DFT (r2SCAN) predicts that YMgSn2 (I-42m, No. 121) has a conventional cell volume (32 atoms) of 800.0 Å³.
GFN1-xTB (tight binding) predicts that wurtzite BP (P63mc, No. 186) has a conventional cell volume (Z = 2) of 47.93 Å³.
r2SCAN+rVV10 predicts that TiNi2Al5 (I4/mmm) has a conventional cell volume of 217.5 Å³, a number of atoms in the cell of 16 and a volume per atom of 13.59 Å³.
DFT-PBEsol predicts that Sc2PdZn (P4/mmm) has a conventional cell volume of 70.72 Å³ and a number of formula units Z of 1.